First-principles data

Compound	Symmetry	Method	n (λ = 589 nm, E at 40° to c)	RI at 589 nm (vibration direction 12° from b)	RI at 589 nm (vibration direction 33° from a)
C<sub>14</sub>H<sub>28</sub>N<sub>4</sub>O<sub>18</sub>S<sub>2</sub>V<sub>2</sub>	P-1	r2SCAN+rVV10 shifted to the HSE06 gap	1.60	1.66	1.69